Calculated properties

Zn2SeTe [R-3m]
functional: DFT (r2SCAN)
unit-cell volume (hexagonal axes): 253.2 Å³
number of formula units Z: 3

WNbRu4Co2 [Pmm2]
functional: DFT (r2SCAN)
unit-cell volume (8 atoms): 107.7 Å³